DFT results

| compound | symmetry | system | method | remark | result |
|---|---|---|---|---|---|
| monoclinic Ca2ZnPN | P2_1/m, no. 11 | - | HSE06+SOC | - | 900 K conductivity-to-relaxation-time ratio (undoped) 0.00037 ×10¹⁸ per Ω m s |
| cubic Cs2NiGeBr6 | Fm-3m, no. 225 | - | r2SCAN+U+rVV10 | - | magnetization M 0.00 μ_B/atom |
| orthorhombic rubidium copper tantalum telluride (RbCu2TaTe4) | Ama2, no. 40 | - | r2SCAN+rVV10 shifted to the HSE06 gap | - | refractive index along the a axis at 589 nm 3.45; index of refraction for b-polarized light (589 nm) 3.34; index of refraction along c at a wavelength of 589 nm 3.43 |
| orthorhombic Y2Co2In intermetallic | Cmmm, no. 65 | - | r2SCAN | - | atomic volume 21.1 Å³/atom |
| tetragonal MnRh5Zn2 intermetallic | I4/mmm, no. 139 | - | r2SCAN | - | highest spin moment in any atom-centred sphere 3.70 Bohr magnetons |
| triclinic Cu2ZnSnSeS3 | P1, no. 1 | aluminum atom occupying a tin lattice site (AlSn) | r2SCAN with HSE06 band edges | - | charge-state transition level (0/1-) referenced to the VBM 0.06 eV; charge-state transition level (0/1-) under the CBM 1.10 eV |
| tetragonal Pd2Ni intermetallic | I4/mmm, no. 139 | spins alternating (001) planes | HSE06 | doubtful: the run may have ended in a false, metastable or unconverged electronic or spin state | DOS near E_F (about ±0.4 eV) 0.367 states/eV per atom; maximum spin magnetic moment on a single atom 1.343 Bohr magnetons |
| rhombohedral Cd5ZnSSe5 | R3, no. 146 | - | PBEsol | - | elastic constant C13 38.67 GPa; elastic constant C33 88.55 GPa; elastic constant C44 14.52 GPa; Poisson's ratio (Hill) 0.360; longitudinal sound speed in the polycrystalline material 3.753 km/s; S-wave velocity of the polycrystalline material 1.755 km/s |